PBE predicts that S₄VZr [#10] (remark: another spin order may be lower) has a magnetic moment of 1.02 μB per formula unit. r2SCANh gives La₄O₉Sb₂ [#1] a magnetic moment of 0.00 μB per formula unit. HSE06 predicts that manganese ditelluride (MnTe₂) [#164] has a magnetic moment of 3.13 μB per formula unit. r2SCAN predicts that Hf3N4 [R-3m] has a magnetic moment of 0.00 μB per formula unit. r2SCAN predicts that CoSc₃Zn [#69] has a magnetic moment of 0.00 μB per formula unit. r2SCAN predicts that HfLu₂O₄S₅Zn₄ [#21] has a magnetic moment of 0.00 μB per formula unit. r2SCAN+rVV10 gives LaTe₄Y₂ [#63] a magnetic moment of 0.00 μB per formula unit. r2SCAN gives SrFe2Si2 [I4/mmm] a magnetic moment of 0.00 μB per formula unit. HSE06 predicts that boron nitride (BN) [#194] has a magnetic moment of 0.00 μB per formula unit. r2SCAN gives ScSi₂Zr₂ [#127] a magnetic moment of 0.82 μB per formula unit. LDA (VWN) gives EuLaZn3In [P3m1] (remark: another spin order may be lower) a magnetic moment of 7.10 μB per formula unit. r2SCAN predicts that InS₃Sc [#161] has a magnetic moment of 0.00 μB per formula unit.